r2SCAN gives hexagonal Li3P (space group P63/mmc) a unit cell volume of 116.1 Å³ and a number of atoms in the cell of 8. MS1 gives SnTe (space group #194) a volume of the unit cell (Z = 2) of 158.7 Å³. r²SCAN+U gives LiCuCoF6 (space group Pc) a unit-cell volume of 249.1 Å³ and a number of atoms in the cell of 18. EAM (force field) predicts that Co5Al3 (space group Im-3m) has a unit-cell volume of 200.2 Å³ and a number of formula units Z of 2. PBE predicts that CaCl2-type CaBr2 (space group Pnnm) has a unit cell volume of 204.2 Å³, a number of formula units Z of 2 and a volume per atom of 34.03 Å³. PBEsol predicts that NiGa16Sn7O40 (space group #25) has a cell volume V of 752.0 Å³ and a number of atoms in the cell of 64. SevenNet-0 (machine-learned potential) predicts that MnB4 (space group #58) has a volume of the conventional unit cell (10 atoms) of 71.92 Å³ and a volume per atom of 7.192 Å³. PET-OMat-S (machine-learned potential) gives MgGa2Te4 (space group #82) a unit cell volume of 468.5 Å³ and a number of atoms in the cell of 14.